Computed values

Q: What does r²SCAN give for BaPrNpO$_6$ (P$\bar{3}$1c, trigonal)?
A: The volume of the unit cell (18 atoms) is 330.5 Å³.